Simulation summary

We ran strained cells' levels (r²SCAN, without spin-orbit coupling) on RbCuPdTe$_{5}$ (P2$_{1}$/m, monoclinic) (temperature: 300, bands: hse06, carriers: electrons, doping: 19) and found that its electrons' deformation potential is 0.8 eV.